| formula | case | theory | RPBE energy relative to the mixture of competing phases [meV per atom] |
|---|---|---|---|
| C40 TaGe₂ | compare: mixture | RPBE against the same mixture relaxed again | -1 |